TeO2 in Pnma
functional: r2SCAN+rVV10
ΔE_f: -1.09 eV per atom
measured: TeO2 (P41212): formation enthalpy = -77.3 kcal/mol (298 K)

KCo3O6 in P-31m
functional: r2SCAN meta-GGA
ΔE_f: -1.38 eV per atom

InGe2SbO8 in C2/c
functional: r2SCAN meta-GGA
ΔE_f: -1.74 eV per atom

IClF2 in Pnma
functional: r2SCAN+D4
ΔE_f: -1.04 eV per atom

Sr4Cu3Hg in P-6m2
functional: r2SCAN meta-GGA
ΔE_f: -0.15 eV per atom

Ga(OH)F2 in C2/c
functional: r2SCAN+rVV10
ΔE_f: -2.29 eV per atom

CaPd2P2 in I4/mmm
functional: PET-OMAD-S (machine-learned potential)
ΔE_f: -0.92 eV per atom

VTcCl6 in R3
functional: r2SCAN+U
ΔE_f: -1.25 eV per atom

Li4CuTeO6 in C2/m
functional: r2SCAN meta-GGA
ΔE_f: -1.72 eV per atom

inverse trirutile Cr2TeO6
functional: DFT (PBE)
ΔE_f: -1.53 eV per atom

SrTiO3 in Cmcm
functional: r2SCAN+rVV10
ΔE_f: -3.44 eV per atom
measured: SrTiO3 (cubic, Pm-3m): formation enthalpy = -1684 kJ/mol

LuB12 in Fm-3m
functional: DFT (PBE)
ΔE_f: -0.24 eV per atom

HI in Cmc21
functional: HSE06+D3
ΔE_f: 0.00 eV per atom

CaYNiSi2 in C2/m
functional: r2SCAN meta-GGA
ΔE_f: -0.66 eV per atom

TmNi3In2 in R3m
functional: r2SCAN meta-GGA
ΔE_f: -0.33 eV per atom

KLaF4 in I4_1/amd
functional: DFT (PBE)
ΔE_f: -3.71 eV per atom

NaAg3O4 in C2/m
functional: r2SCAN meta-GGA
ΔE_f: -0.45 eV per atom

LuFe2O4 in P1
functional: r2SCAN+U
ΔE_f: -2.40 eV per atom

Ti4WCuC4 in P-6m2
functional: r2SCAN meta-GGA
ΔE_f: -0.62 eV per atom

Mg2PtSi in P6_3/mmc
functional: r2SCAN+rVV10
ΔE_f: -0.65 eV per atom

CaB6N6H2 in P3
functional: r2SCAN+rVV10
ΔE_f: -1.16 eV per atom

Ba2FeRhO6 in R-3m
functional: r2SCAN+U
ΔE_f: -2.09 eV per atom

NiTi2O5 in Cmc2_1
functional: r2SCAN+U
ΔE_f: -2.75 eV per atom

BiCrCl6 in P6_3
functional: r2SCAN+U+rVV10
ΔE_f: -1.17 eV per atom